Computed values

With PBEsol, we obtain for BeZn3S4 [P-43m] an ε(0) of 8.6. Calculations on tetragonal AsCaNa [P4/nmm] with r2SCAN yield an ε(0) of 16.6. Calculations on cubic S3Sr4Te [Pm-3m] with LDA yield an ε(0) of 13.7. With PBE, we obtain for antifluorite sodium telluride (+0.8% uniaxial strain along [111]) an ε(0) of 8.1.